ZrCo7 (Fm-3m, no. 225) by PET-OMat-S (machine-learned potential) => formation energy 0.02 eV/atom